Calculated properties

1. KCuMn2Br8 (P-3): r²SCAN+U+rVV10 formation energy relative to the convex hull 100 meV/atom, total DOS at the Fermi energy 0.15 per eV per atom, Sommerfeld constant without mass enhancement 4.2 mJ/(mol K²), mass per unit volume 4.15 g/cm³
2. Pd$_4$Ca$_3$Ge$_4$ (Immm): r²SCAN heat capacity C$_v$ at 50 K 100 J/(mol K), heat capacity C$_v$ at 100 K 195 J/(mol K), heat capacity C$_v$ at 200 K 250 J/(mol K), heat capacity C$_v$ at 298 K 263 J/(mol K), heat capacity C$_v$ at 600 K 272 J/(mol K), heat capacity C$_v$ at 1000 K 273 J/(mol K)
3. In$_3$V$_2$HfTi$_6$ (Cmmm): PBEsol+DMFT γ 42.97 mJ/(mol K²)
4. MoTa$_2$ (P4/nmm): PBEsol+DMFT γ 6.522 mJ/(mol K²)
5. Ni$_2$CaP$_4$ (Fddd): PBEsol+DMFT γ 6.601 mJ/(mol K²)
6. MnFe5 (Amm2): r²SCAN formation energy relative to the convex hull 150 meV/atom, cohesive energy (E$_{coh}$) 4.28 eV per atom, total DOS at the Fermi energy 0.71 per eV per atom, Sommerfeld constant without mass enhancement 10.08 mJ/(mol K²), mass per unit volume 7.34 g/cm³
7. B$_6$Sb (R-3m): r²SCAN+rVV10, harmonic, at constant volume r²SCAN-calculated harmonic lattice heat capacity C$_v$ at 298 K 91.7 J/(mol K)
8. Bi5Al3Cl12 (R-3c): r²SCAN+rVV10 heat capacity C$_v$ at 50 K 228 J/(mol K), heat capacity C$_v$ at 100 K 340 J/(mol K), heat capacity C$_v$ at 200 K 424 J/(mol K), heat capacity C$_v$ at 298 K 458 J/(mol K), heat capacity C$_v$ at 600 K 488 J/(mol K), heat capacity C$_v$ at 1000 K 494 J/(mol K)
9. Ta4N5 (I4/m), temperature: 300: self-consistent phonons (a learned potential corrected by r²SCAN, on DFT's structure as the potential relaxed it when warm) vibrational entropy at 300 K from SCPH with an r2SCAN-corrected machine-learning potential 181.8 J/(mol K), temperature above which the structure is dynamically stable by SCPH with a machine-learning potential corrected to r2SCAN 0.0 K, anharmonicity measure σ^A at 300 K without zero-point motion (SCPH, r2SCAN-corrected potential) 0.16
10. Sn$_3$AuRh$_4$ (P4/mmm): PBEsol+DMFT γ 8.144 mJ/(mol K²)
11. SrBa$_2$F$_6$ (Immm): r²SCAN heat capacity C$_v$ at 50 K 49.5 J/(mol K), heat capacity C$_v$ at 100 K 126.0 J/(mol K), heat capacity C$_v$ at 200 K 189.0 J/(mol K), heat capacity C$_v$ at 298 K 207.0 J/(mol K), heat capacity C$_v$ at 600 K 219.6 J/(mol K), heat capacity C$_v$ at 1000 K 223.2 J/(mol K)
12. Ag$_5$Ca$_3$F$_{12}$ (P-62m): r²SCAN formation energy relative to the convex hull 91 meV/atom, cohesive energy (E$_{coh}$) 4.04 eV per atom, total DOS at the Fermi energy 0.22 per eV per atom, Sommerfeld constant without mass enhancement 10.2 mJ/(mol K²), mass per unit volume 5.13 g/cm³
13. EuGe2-type barium silicide (BaSi2), pressure: 2 GPa: PET-OMAD-S (machine-learned potential) S(298.15 K) 94.05 J/(mol K)
14. ZnPdRhCd (F-43m): PBEsol+DMFT γ 1.740 mJ/(mol K²)
15. Zn$_2$TiMg (Fm-3m): PBEsol+DMFT γ 5.620 mJ/(mol K²)
16. Pt$_3$CaO$_6$ (C2/m): r²SCAN, quasi-harmonic to first order, at constant pressure, with the electrons' part, if any heat capacity at constant pressure at 300 K (r2SCAN) 191 J/(mol K)